Within DFT (r2SCAN), Li8AlSn (R-3m) is found to have a total spin moment per formula unit of 0.00 μB.

Within LDA (VWN), CdCoO2 (cadmium cobalt oxide) (P4/mmm, No. 123) (remark: another spin order may be lower) is found to have a total spin moment per formula unit of 2.99 μB.

Ta2N3 (P-4m2) was studied in DFT (r2SCAN), where its total spin moment per formula unit equals 0.00 μB.

Cs2KCrBr6 (cesium potassium chromium bromide) (Fm-3m, No. 225) was studied in DFT (PBEsol) (remark: other calculations of this phase find no net moment), where its total spin moment per formula unit equals 3.0 μB.

TaNiPt intermetallic (I4mm, No. 107) was studied in DFT (r2SCAN), where its total spin moment per formula unit equals 0.00 μB.

CaMgAsI (P-3m1) was studied in r2SCAN+rVV10, where its total spin moment per formula unit equals 0.00 μB.

Cu16Hg7CdGe8S32 (Cm) was studied in r2SCANh, where its total spin moment per formula unit equals 0.00 μB.

Within DFT (r2SCAN), Co2TaAl intermetallic (P4/mmm, No. 123) is found to have a total spin moment per formula unit of 2.13 μB.